tetragonal Ba2Au3In4Ge (P-4m2) was studied in r²SCAN, where its n(In 5p) per atom summed over filled states equals 2.3, its DOS-weighted average of E − E_F over occupied In 5p states equals -2.77 eV, its n(Ge 4s) per atom summed over filled states equals 1.5, its DOS-weighted average of E − E_F over occupied Ge 4s states equals -8.08 eV, its n(Ge 4p) per atom summed over filled states equals 3.0 and its DOS-weighted average of E − E_F over occupied Ge 4p states equals -2.82 eV.

monoclinic La3Pd2Ag4 (C2/m) was studied in r²SCAN, where its n(La 5d) per atom summed over filled states equals 2.2, its DOS-weighted average of E − E_F over occupied La 5d states equals -2.27 eV, its n(La 4f) per atom summed over filled states equals 0.2, its DOS-weighted average of E − E_F over occupied La 4f states equals -2.24 eV, its n(Pd 4d) per atom summed over filled states equals 9.3 and its DOS-weighted average of E − E_F over occupied Pd 4d states equals -3.05 eV.

Within r²SCAN, monoclinic CsHF3 (P2_1/c) is found to have a n(Cs 5p) per atom summed over filled states of 6.0, an occupied Cs 5p band centre relative to the VBM of -4.10 eV, a n(H 1s) per atom summed over filled states of 0.3, an occupied H 1s band centre relative to the VBM of -4.79 eV, a n(F 2p) per atom summed over filled states of 5.5 and an occupied F 2p band centre relative to the VBM of -1.60 eV.

monoclinic Tl2SrBe2F8 (C2) was studied in r2SCAN+rVV10, where its n(Tl 6s) per atom summed over filled states equals 1.8, its occupied Tl 6s band centre relative to the VBM equals -1.53 eV, its n(Tl 6p) per atom summed over filled states equals 0.5, its occupied Tl 6p band centre relative to the VBM equals -3.12 eV, its n(F 2p) per atom summed over filled states equals 5.6 and its occupied F 2p band centre relative to the VBM equals -2.82 eV.

Within r²SCAN, CaCuZn (Pnma) is found to have a n(Cu 3d) per atom summed over filled states of 9.9, a DOS-weighted average of E − E_F over occupied Cu 3d states of -3.01 eV, a n(Zn 3d) per atom summed over filled states of 10 and a DOS-weighted average of E − E_F over occupied Zn 3d states of -7.35 eV.

Within r²SCAN, Sc12MgCo5 (Immm) is found to have a n(Sc 3d) per atom summed over filled states of 1.9, a DOS-weighted average of E − E_F over occupied Sc 3d states of -1.36 eV, a n(Co 3d) per atom summed over filled states of 8.0 and a DOS-weighted average of E − E_F over occupied Co 3d states of -1.91 eV.

orthorhombic Ca6Ag5Al (Immm) was studied in r²SCAN, where its n(Ag 4d) per atom summed over filled states equals 9.9, its DOS-weighted average of E − E_F over occupied Ag 4d states equals -4.97 eV, its n(Al 3p) per atom summed over filled states equals 3.4 and its DOS-weighted average of E − E_F over occupied Al 3p states equals -1.22 eV.

NbFe4Pt (F-43m) was studied in r²SCAN, where its n(Nb 4d) per atom summed over filled states equals 4.3, its DOS-weighted average of E − E_F over occupied Nb 4d states equals -2.74 eV, its n(Fe 3d) per atom summed over filled states equals 6.8, its DOS-weighted average of E − E_F over occupied Fe 3d states equals -2.62 eV, its n(Pt 5d) per atom summed over filled states equals 8.9 and its DOS-weighted average of E − E_F over occupied Pt 5d states equals -3.79 eV.

Y3Mg3Pd2Au (P-62m) was studied in r²SCAN, where its n(Y 4d) per atom summed over filled states equals 2.2, its DOS-weighted average of E − E_F over occupied Y 4d states equals -1.98 eV, its n(Pd 4d) per atom summed over filled states equals 9.4, its DOS-weighted average of E − E_F over occupied Pd 4d states equals -3.43 eV, its n(Au 5d) per atom summed over filled states equals 9.7 and its DOS-weighted average of E − E_F over occupied Au 5d states equals -5.40 eV.

rhombohedral Li6IrO6 (R-3) was studied in r²SCAN, where its n(Ir 5d) per atom summed over filled states equals 6.0, its occupied Ir 5d band centre relative to the VBM equals -5.02 eV, its n(O 2p) per atom summed over filled states equals 5.1 and its occupied O 2p band centre relative to the VBM equals -2.60 eV.

orthorhombic TiPt2Zn (Pmmn) was studied in r²SCAN, where its n(Ti 3d) per atom summed over filled states equals 2.9, its DOS-weighted average of E − E_F over occupied Ti 3d states equals -2.73 eV, its n(Pt 5d) per atom summed over filled states equals 9.0, its DOS-weighted average of E − E_F over occupied Pt 5d states equals -4.01 eV, its n(Zn 3d) per atom summed over filled states equals 10 and its DOS-weighted average of E − E_F over occupied Zn 3d states equals -7.72 eV.

Within r²SCAN, La3Co3Zn (Cmcm) is found to have a n(La 5d) per atom summed over filled states of 2.5, a DOS-weighted average of E − E_F over occupied La 5d states of -1.85 eV, a n(La 4f) per atom summed over filled states of 0.2, a DOS-weighted average of E − E_F over occupied La 4f states of -1.36 eV, a n(Co 3d) per atom summed over filled states of 7.8 and a DOS-weighted average of E − E_F over occupied Co 3d states of -2.09 eV.

Zn3Mn2O7 (Cmc21) was studied in r2SCAN+U, where its n(Zn 3d) per atom summed over filled states equals 9.9, its occupied Zn 3d band centre relative to the VBM equals -4.43 eV, its n(Mn 3d) per atom summed over filled states equals 4.8, its occupied Mn 3d band centre relative to the VBM equals -4.09 eV, its n(O 2p) per atom summed over filled states equals 5.1 and its occupied O 2p band centre relative to the VBM equals -2.99 eV.

tetragonal La2HfRh4As3 (P-4m2) was studied in r²SCAN, where its n(Rh 4d) per atom summed over filled states equals 8.3, its DOS-weighted average of E − E_F over occupied Rh 4d states equals -2.94 eV, its n(As 4s) per atom summed over filled states equals 1.5, its DOS-weighted average of E − E_F over occupied As 4s states equals -11.97 eV, its n(As 4p) per atom summed over filled states equals 3.5 and its DOS-weighted average of E − E_F over occupied As 4p states equals -4.27 eV.

trigonal Li2GeF6 (P321) was studied in r²SCAN, where its n(Ge 4s) per atom summed over filled states equals 0.5, its occupied Ge 4s band centre relative to the VBM equals -6.27 eV, its n(Ge 4p) per atom summed over filled states equals 0.7, its occupied Ge 4p band centre relative to the VBM equals -3.58 eV, its n(F 2p) per atom summed over filled states equals 5.6 and its occupied F 2p band centre relative to the VBM equals -1.47 eV.

Al(HPO4)(H2PO4)·H2O (P21/c) was studied in r2SCAN+rVV10, where its n(O 2p) per atom summed over filled states equals 5.1 and its occupied O 2p band centre relative to the VBM equals -3.10 eV.

Within r2SCAN+rVV10, tetragonal CsS2 (I-42d) is found to have a n(Cs 5p) per atom summed over filled states of 6.0, an occupied Cs 5p band centre relative to the VBM of -8.11 eV, a n(S 3p) per atom summed over filled states of 4.5 and an occupied S 3p band centre relative to the VBM of -2.80 eV.

Y5Co2Al (I4/mcm) was studied in r²SCAN, where its n(Y 4d) per atom summed over filled states equals 2.1, its DOS-weighted average of E − E_F over occupied Y 4d states equals -1.59 eV, its n(Co 3d) per atom summed over filled states equals 7.8, its DOS-weighted average of E − E_F over occupied Co 3d states equals -2.05 eV, its n(Al 3p) per atom summed over filled states equals 2.7 and its DOS-weighted average of E − E_F over occupied Al 3p states equals -1.57 eV.

Within r²SCAN, La2AgAl (Pmm2) is found to have a n(Al 3p) per atom summed over filled states of 2.1 and a DOS-weighted average of E − E_F over occupied Al 3p states of -1.54 eV.

RbVO3 (Pbcm) was studied in r²SCAN, where its n(Rb 4p) per atom summed over filled states equals 6.0, its occupied Rb 4p band centre relative to the VBM equals -8.25 eV, its n(V 3d) per atom summed over filled states equals 3.0, its occupied V 3d band centre relative to the VBM equals -2.73 eV, its n(O 2p) per atom summed over filled states equals 4.8 and its occupied O 2p band centre relative to the VBM equals -1.74 eV.

Within r2SCAN+rVV10, monoclinic C2H4N5NaO6 (C2/c) is found to have a n(H 1s) per atom summed over filled states of 0.4 and an occupied H 1s band centre relative to the VBM of -5.61 eV.

Within r²SCAN, rhombohedral Pd3PtAl3Si (R3) is found to have a n(Si 3p) per atom summed over filled states of 2.8 and a DOS-weighted average of E − E_F over occupied Si 3p states of -5.01 eV.

Within r²SCAN, orthorhombic Mo3IrB3 (Cmcm) is found to have a n(Mo 4d) per atom summed over filled states of 5.1, a DOS-weighted average of E − E_F over occupied Mo 4d states of -3.45 eV, a n(Ir 5d) per atom summed over filled states of 7.8, a DOS-weighted average of E − E_F over occupied Ir 5d states of -4.20 eV, a n(B 2p) per atom summed over filled states of 2.5 and a DOS-weighted average of E − E_F over occupied B 2p states of -5.22 eV.

Within r²SCAN, tetragonal Y4TiIr5 (P4/mmm) is found to have a n(Y 4d) per atom summed over filled states of 2.1, a DOS-weighted average of E − E_F over occupied Y 4d states of -2.82 eV, a n(Ti 3d) per atom summed over filled states of 2.8, a DOS-weighted average of E − E_F over occupied Ti 3d states of -3.02 eV, a n(Ir 5d) per atom summed over filled states of 8.1 and a DOS-weighted average of E − E_F over occupied Ir 5d states of -2.70 eV.